Calculated properties

Crystal & Space group & Case & Method & Remark & Surface energy [J/m2] \\
\hline
CuInSnS4 thiospinel & No. 74 & (001) surface plane & r2SCAN+rVV10 & - & 0.56 \\
Zr6Ga2Al & P-62m & (10-10) surface, 6.5 Å film & DFT-PBEsol & - & 2.01 \\
BiGa2OF7 & Imm2 & (100) surface & DFT (r2SCAN) & - & 0.41 \\
Pb3Bi2Te2Se4 & No. 166 & (0001) surface plane & r2SCAN+rVV10 & - & 0.15 \\
Bi3IrO7 & No. 63 & (121) surface plane & DFT (r2SCAN) & perhaps lowered by a distortion & 0.64 \\
AuTa11N12 & No. 155 & (10-10) surface plane & DFT (r2SCAN) & - & 2.01 \\
Ag8In7HfTe8Se8 & No. 5 & (010) surface plane & r2SCAN+rVV10 & - & 0.43 \\
BaCu2Ga & No. 166 & (10-14) surface plane, outermost layer Cu, subsurface BaGa & DFT (r2SCAN) & - & 0.79 \\
kusachiite (Bi2CuO4) & - & (001) surface plane & DFT (r2SCAN) & - & 0.47 \\
orthorhombic SmF3 & - & (111) surface plane & DFT (r2SCAN) & - & 0.84 \\
GaSn9 & I-4 & (100) surface & DFT (r2SCAN) & - & 0.68 \\
Hf5N2 & C2/c & (22-1) surface & r2SCAN+rVV10 & - & 2.31 \\
Pa2CCl2 & No. 166 & (0001) surface plane & r2SCAN+D4 & - & 0.12 \\
ZrRuSb & No. 216 & (110) surface plane, film thickness 15.5 Å & PET-OMat-S (machine-learned potential) & - & 1.21 \\
NbNOF6 & I213 & (110) surface & r2SCAN+rVV10 & - & 0.18 \\
Fe3GaGe2 & P6/mmm & (20-21) surface & DFT (r2SCAN) & - & 1.58 \\
CdZn4S3Te2 & No. 44 & (100) surface plane, film thickness 8.1 Å & DFT-PBEsol & - & 0.32 \\
CsCl-type GdAl & - & (110) surface plane, film thickness 5.1 Å & DFT-PBEsol & - & 1.12 \\
Cs3Al3OSe4S & No. 14 & (100) surface plane & DFT (r2SCAN) & - & 0.10 \\
Cd2HgS3 & No. 36 & (010) surface plane, film thickness 10.8 Å & hybrid DFT (HSE06) & - & 0.29 \\
BaMn2P2 & I4/mmm & (001) surface & DFT (r2SCAN) & may be polar & 1.31 \\
alpha-GaN & - & (10-10) surface plane & DFT (r2SCAN) & - & 1.87 \\
Th3Tl5 & Cmcm & (111) surface, ending in Tl over Tl and Th & DFT (r2SCAN) & - & 0.87 \\
ThTa2O7 & No. 12 & (40-1) surface plane & DFT (r2SCAN) & - & 0.97 \\